{"compound": "Ni4Pt5", "space_group": "P1, triclinic", "method": "DFT-r2SCAN", "magnetisation [T]": 0.51, "spin polarisation at Fermi level [%]": -52}
{"compound": "CrCu2Mn3O24P6", "space_group": "P1, triclinic", "method": "r²SCAN+U", "magnetisation [T]": 0.028}
{"compound": "CaPu2Rb3S6", "space_group": "C2/m, monoclinic", "method": "r²SCAN+rVV10", "magnetisation [T]": 0.31, "spin polarisation at Fermi level [%]": 100}
{"compound": "Cl4CoHg", "space_group": "P-42c, tetragonal", "method": "r²SCAN+U+rVV10", "magnetisation [T]": 0.22}
{"compound": "KMnF4", "space_group": "P21/c", "method": "r²SCAN+U", "magnetisation [T]": 0.55}
{"compound": "Ag2AlLa6", "space_group": "Immm, orthorhombic", "method": "DFT-r2SCAN", "magnetisation [T]": 0.013, "spin polarisation at Fermi level [%]": 2}
{"compound": "CuLiS3U", "space_group": "Cmcm, orthorhombic", "method": "DFT-r2SCAN", "magnetisation [T]": 0.19}
{"compound": "F8Li2NpPu", "space_group": "I-4, tetragonal", "method": "DFT-r2SCAN", "magnetisation [T]": 0.073}